Calculated properties

1. Ca2In (P-62m, No. 189): MACE-MPA-0 (machine-learned potential) ΔEf -0.36 eV per atom
2. (111) SrCaAuBi surface (F-43m, No. 216), half a layer of Au termination above Sr, from the bulk band edges: HSE VBM depth below vacuum 2.72 eV